Calculated properties

When free holes in monoclinic C₈H₆Br₂HgN₄ [#14] is calculated with r2SCAN + spin-orbit coupling, the Seebeck coefficient at 600 K (doping 1e+18 per cm³) is 692 μV/K, the Seebeck coefficient at 600 K (doping 1e+19 per cm³) is 495 μV/K, the Seebeck coefficient at 600 K (doping 1e+20 per cm³) is 303 μV/K and the Seebeck coefficient at 600 K (doping 1e+21 per cm³) is 138 μV/K.
When Y4MgGa12 [Im-3m] is calculated with r²SCAN, the states at the Fermi level is 0.43 per eV per atom.
We ran HSE06 on trigonal ZrTeSe [#156] and found that its calculated least direct gap is 0.95 eV and its calculated band gap with spin-orbit coupling is 0.00 eV.
We ran HSE06 on trigonal Bi₂RbCs₂Cl₉ [#150] and found that its calculated least direct gap is 3.93 eV, its calculated band gap with spin-orbit coupling is 2.82 eV and its calculated least direct gap with spin-orbit coupling is 2.97 eV.
We ran r²SCAN on a (1 1 0)-oriented monoclinic SnCuLiS₃ surface [#9] and found that its surface energy is 0.41 J/m2.
When monoclinic C₁₀H₁₄N₂NiO₆ [#4] is calculated with r2SCAN+rVV10 shifted to the HSE06 gap, the refractive index at 589 nm (along b) is 1.59, the refractive index at 589 nm (at 12° from a) is 1.62 and the refractive index at 589 nm (at 19° from c) is 1.71.
We ran r²SCAN on tetragonal AuVTi [#129] and found that its permittivity at 633 nm (ε1) is 11 and its permittivity at 633 nm (ε2) is 26.
When Pb on Bi's site in BiNbO4 [P-1] (site 2i at 0.27 0.12 0.63) is calculated with r2SCAN with HSE06 band edges, the zero phonon line (electron capture at charge 0) is 3.05 eV, the relaxation energy (electron capture at charge 0) is 0.75 eV, the mean phonon energy (electron capture at charge 0) is 57 meV, the lower bound on the Huang Rhys factor (electron capture at charge 0) is 13.1, the classical barrier to nonradiative capture (electron capture at charge 0) is 1.76 eV and the emission peak if radiative (electron capture at charge 0) is 2.30 eV.
When tetragonal Sn₂PdIrSr [#129] is calculated with r²SCAN, the bulk modulus is 95 GPa.
When C8H8N8O7 [P-1] is calculated with r2SCAN+rVV10, the hole mass (at 3° from c) is 11 m_e and the hole mass (at 4° from the normal to the ac plane) is 26 m_e.
We ran r²SCAN on orthorhombic FeMo₅ [#65] and found that its nearest neighbours (Mo–Mo) is 2.67 Å and its nearest neighbours (Mo–Fe) is 2.69 Å.
We ran r2SCAN+rVV10 on Cd(0001) covered by Mg(0001) and found that its work of separation is 0.958 J/m², its shortest distance across is 2.92 Å and its contact potential is -0.0171 eV.